First-principles data

Task: estimate the r2SCAN+rVV10 result for C13H13NO2 [P21].
Answer: principal EFG component V_zz at the N site -8.21 ×10²¹ V/m², N-site field-gradient asymmetry parameter 0.32, size of the N NMR quadrupolar coupling C_Q 4.06 MHz and highest NQR transition frequency for N 3.37 MHz

Task: estimate the PBEsol+DMFT result for FeNi2Se4 [C2/m, no. 12].
Answer: long-time d-shell moment in the paramagnet (maximum over sites) 2.246 μ_B and largest instantaneous d-shell magnetic moment 2.619 μ_B

Task: estimate the r2SCAN result for InNb6Te8 [P-6].
Answer: interband imaginary permittivity ε″ at 0.5 eV 1.7, interband imaginary permittivity ε″ at 0.75 eV 3.9, interband imaginary permittivity ε″ at 1 eV 13, interband imaginary permittivity ε″ at 1.25 eV 13, interband imaginary permittivity ε″ at 1.5 eV 13 and interband imaginary permittivity ε″ at 2 eV 17

Q: What does r2SCAN+rVV10 give for Sc6O [P-31m, no. 162]?
A: The largest atom-resolved magnetic moment is 0.18 μ_B, the saturation magnetisation μ_0M_s is 0.00 T, the absolute value of the spin polarization at E_F is 0.00 % and the FM stabilisation energy against the most favourable competing order is -5 meV per magnetic atom.

Task: estimate the r2SCAN result for PtSbSe [P213].
Answer: C11 171 GPa, C12 75.3 GPa and C44 36.0 GPa

Q: What does HSE06 give for AgTaO3 [C2/m, no. 12] (at 6 GPa)?
A: The calculated min. direct gap is 3.599 eV.

Task: estimate the r2SCAN result for KHgZnF6 [P-31c, no. 163].
Answer: transport spin polarisation -100 %

Q: What does derived from HSE06, and from the study of self-trapping (r2SCAN, with the carrier's self-interaction removed), with any spin-orbit correction give for Sr2Zr2V2O11 [R32, no. 155]?
A: The calculated electron polaron level relative to the valence band maximum, with any spin-orbit correction to E_g is 2.31 eV.